Calculated properties

According to hybrid DFT (HSE06), In3GaO6 (Ia-3) has a unit cell volume of 976.0 Å³ and a number of atoms in the cell of 80.

According to SevenNet-l3i5+D3(BJ) (machine-learned potential), HgCdS2 (P63mc) has a cell volume V (8 atoms) of 205.7 Å³.

According to DFT (r2SCAN), CsTlCl3 (Fm-3m) has a volume of the unit cell of 1392 Å³, a number of formula units Z of 8 and a volume per atom of 34.80 Å³.

At the DFT (r2SCAN) level, CoGeS (Pbca) shows a volume of the unit cell of 340.6 Å³, a number of atoms in the cell of 24 and a volume per atom of 14.19 Å³.

According to WC, HfTaC2 (P4/mmm) has a volume of the conventional unit cell (Z = 1) of 46.37 Å³.

According to PET-OMAD-S (machine-learned potential), Ag3B (P6322) (remark: doubtful: it relaxed to a cell whose proportions differ from the given one's by over 8%) has a cell volume (8 atoms) of 119.1 Å³.

According to hybrid DFT (HSE06), wurtzite-stannite Ag2HgGeS4 has a unit cell volume of 373.9 Å³, a number of atoms in the cell of 16 and a volume per atom of 23.37 Å³.

According to N12, TiMnSb (P4/nmm) has a unit cell volume of 98.26 Å³, a number of formula units Z of 2 and a volume per atom of 16.38 Å³.

According to HISS, Pb3Si2C3 (Fmm2) has a conventional cell volume (32 atoms) of 608.6 Å³ and a volume per atom of 19.02 Å³.

According to revPBE+D3, spinel cobalt chromite (remark: D3 may have made this false) has a cell volume of 572.9 Å³ and a number of formula units Z of 8.

According to DFT (PBEsol), Cd3SSe2 (P31m) has a cell volume (Z = 2) of 323.3 Å³.

At the DFT (r2SCAN) level, Ta3WAs4 (Cc) shows a volume of the conventional unit cell (Z = 4) of 558.9 Å³.